[MACE-MPA-0 (machine-learned potential)] high quartz (silica): unit-cell volume = 125.9 Å³, number of formula units Z = 3
[DFT (r2SCAN)] monoclinic ScTiFeSi2 [No. 12]: unit-cell volume (Z = 4) = 302.0 Å³
[DFT (r2SCAN)] rhombohedral CsIrS2 [No. 166]: unit-cell volume (hexagonal axes) = 270.5 Å³, number of atoms in the cell = 12
[CHGNet 0.3.0 (machine-learned potential)] cubic InAs (indium arsenide) [No. 205]: unit-cell volume = 432.7 Å³, number of formula units Z = 8
[DFT (r2SCAN)] tetragonal ZrTa2N [No. 129]: unit-cell volume = 123.2 Å³, number of formula units Z = 2
[DFT (r2SCAN)] Sn3BN5 [P2/m]: unit-cell volume = 207.7 Å³, number of formula units Z = 2
[HSE12s] Hf4Fe3Co [P4/mmm] (remark: doubtful): unit-cell volume (8 atoms) = 141.7 Å³
[HSE06+D3(BJ)] rhombohedral ZnTe (zinc telluride) [No. 166]: unit-cell volume (hexagonal axes, 12 atoms) = 316.1 Å³
[PET-OMat-S (machine-learned potential)] trigonal Pb2STe [No. 156]: unit-cell volume = 158.5 Å³, number of formula units Z = 1, volume per atom = 39.62 Å³
[MACE-MPA-0 (machine-learned potential)] trigonal NiAgPd2In2 [No. 156]: unit-cell volume (6 atoms) = 100.6 Å³, volume per atom = 16.76 Å³
[OFR2] rhombohedral Hf2AlC [No. 160]: unit-cell volume (hexagonal axes, Z = 3) = 196.0 Å³, volume per atom = 16.34 Å³
[MACE-MPA-0 (machine-learned potential)] wolframite-type scandium niobate: unit-cell volume (12 atoms) = 144.8 Å³
[r2SCAN+rVV10] triclinic W3S7 [No. 1]: unit-cell volume = 1551 Å³, number of formula units Z = 8
[DFT (LDA)] tetragonal MgNa2SnS4 [No. 82]: unit-cell volume = 380.1 Å³, number of formula units Z = 2
[DFT (PBEsol)] Ti14W4B4C17 [R-3m]: unit-cell volume (hexagonal axes, Z = 3) = 1130 Å³, volume per atom = 9.660 Å³
[DFT (r2SCAN)] rhombohedral PtAg6 [No. 166]: unit-cell volume (hexagonal axes, Z = 3) = 357.4 Å³, volume per atom = 17.02 Å³
[DFT (r2SCAN)] tetragonal CsBaSb [No. 129]: unit-cell volume = 320.1 Å³, number of atoms in the cell = 6
[r2SCAN+rVV10] Na3Li2TlI6 [C2/m]: unit-cell volume = 785.5 Å³, number of atoms in the cell = 24
[r2SCAN+rVV10] monoclinic GdCuMg7Hg23Te32 [No. 8]: unit-cell volume (Z = 2) = 4393 Å³
[hybrid DFT (HSE06)] monoclinic KTiO3 [No. 12]: unit-cell volume (20 atoms) = 246.1 Å³
[PET-OMat-S (machine-learned potential)] Co2RhAl4 [R-3m]: unit-cell volume (hexagonal axes) = 286.3 Å³, number of atoms in the cell = 21, volume per atom = 13.63 Å³
[optPBE-vdW] BaCdAu2Zn [F222]: unit-cell volume (Z = 4) = 509.9 Å³
[OFR2] trigonal NaLiCuF6 [No. 163]: unit-cell volume = 209.5 Å³, number of atoms in the cell = 18, volume per atom = 11.64 Å³
[DFT (LDA)] cubic BaGeF6 (barium hexafluorogermanate) [No. 225]: unit-cell volume = 637.8 Å³, number of formula units Z = 4